r²SCAN+rVV10 gives the tetragonal FeNi (100)/cubic Cu2O (110) interface a shortest film–substrate distance of 1.93 angstrom and an interfacial dipole energy of -0.19 eV.